V2S5 (I4/mmm) / PET-OMAD-S (machine-learned potential) / unit-cell volume 394.8 Å³ / number of atoms in the cell 14
Cd2F5H4N (P2_1/m) / r²SCAN+rVV10 / unit-cell volume 240.2 Å³ / number of atoms in the cell 24
MoN2Ti (P-3m1) / DFT-r2SCAN / unit-cell volume 39.34 Å³ / number of formula units Z 1
ordered In0.75Al0.25Sb0.25As0.75 (P3m1) / DFT (LDA) / unit-cell volume 219.0 Å³ / number of atoms in the cell 8
STl2 (P31m) / r²SCAN+rVV10 / unit-cell volume 260.5 Å³ / number of atoms in the cell 9
GeSnZr2 (P3m1) / PET-MAD-S 1.6 (machine-learned potential) / unit-cell volume 191.7 Å³ / number of formula units Z 2
Cs2SnClBr5 (I4mm) / DFT-HSE06 / unit-cell volume (18 atoms) 680.4 Å³
In2SeTe (Cm) / PET-MAD-S 1.6+D3(BJ) (machine-learned potential) / unit-cell volume 777.6 Å³ / number of formula units Z 6